Computed values

crystal, symmetry, case, method, remark, result
orthorhombic CuPdLa₂Ge₄, Amm2, -, DFT-r2SCAN, -, electron-phonon resistivity at 300 K 51.0 uOhm cm
monoclinic Bi₂CaO₄, C2/m, "Mn-on-Ca substitution, in the growth that favours it most", r2SCAN with HSE06 band edges, further charges may be stable, charge-state +2 formation energy (EF at the VB maximum) -3.13 eV
tetragonal In₂MgGeN₄, I4̄2m, -, DFT-r2SCAN, -, electron Fröhlich parameter αe 0.361; Eb (electron polaron) 29 meV; e⁻ polaron eff. mass 0.16 m_0; Fröhlich polaron coupling constant for holes 0.902; binding energy of the hole polaron 72 meV; effective LO phonon energy ħω_LO 79 meV
orthorhombic AlAuTe₂, Ibam, "Sb-on-Te substitution, in the growth that favours it most", r2SCAN+rVV10 with HSE06 band edges, -, defect formation energy with EF halfway between the VBM and CBM 1.28 eV
monoclinic Pb₂GaNa₅, P2₁/m, -, DFT-r2SCAN, -, Ga 4s electron count per atom (filled states) 1.3; occupied Ga 4s band center relative to the valence band maximum -6.11 eV; Ga 4p electron count per atom (filled states) 2.2; occupied Ga 4p band center relative to the valence band maximum -2.43 eV; Pb 6s electron count per atom (filled states) 1.6; occupied Pb 6s band center relative to the valence band maximum -8.36 eV
hexagonal AlSc₂FeO₆, P6̄m2, -, DFT-HSE06, -, atomic volume 10.8 Å³ per atom
tetragonal Au₃PdLa₂Ge₄, P4mm, -, DFT-r2SCAN, -, ρλ product along the least favorable axis 29.6 ×10⁻¹⁶ Ω m²
NiTiO₃(0001) covered by InAs(111)A, -, -, r2SCAN+rVV10 with HSE06 band edges, -, valence-band edge of InAs above that of NiTiO₃ 2.64 eV; conduction-band edge of InAs above that of NiTiO₃ -1.23 eV
trigonal Ga₂Ti₇, P3̄m1, -, r2SCAN + spin-orbit coupling, -, spin-only saturation magnetization μ₀M_s 0.12 T
triclinic SnSrGeO₅, P1̄, -, r2SCAN+rVV10, -, net magnetic moment μ 0.00 Bohr magnetons per atom
monoclinic WTa₂S₆, C2/m, -, r2SCAN+rVV10, -, K0 47 GPa
tetragonal Cu₄NiRh₂, I4/mmm, -, DFT-HSE06, doubtful: the cell isn't fully relaxed, lowest ω_opt(Γ) (< 0 if imaginary) -56.06 cm-1